| Compound | Functional | Remark | Work of separation W_sep [J m-2] | Work of adhesion W_ad (at most 2γ_metal) [J m-2] | Contact angle (CA) [°] |
|---|---|---|---|---|---|
| Rh(111)/HfSiO4(100) | r²SCAN+rVV10 | this method failed a lab check: a work of adhesion's change between two substrates | 1.09 | 1.09 | 126 |